HfSnSSe$_{3}$, 2D sheet, lattice parameters set to TiSnSSe$_{3}$ values | DFT (r2SCAN) | density of states within about 0.2 eV of the Fermi level: 0.132 states/eV per atom
Li$_{2}$Si$_{2}$O$_{5}$ (space group #60) | DFT (r2SCAN) | bulk modulus: 76 GPa